DFT results

PbHgB$_4$C$_{16}$N$_{16}$ [P$\bar{3}$m1, #164] | HSE06 with spin-orbit coupling | HSE06 Rashba fraction of the CBM spin texture: 0.00 % | valley splitting at the valence band maximum (HSE06): 0.000 meV | offset of the smallest direct gap above the band gap from the HSE06 hybrid functional with spin-orbit interaction: 0.00 eV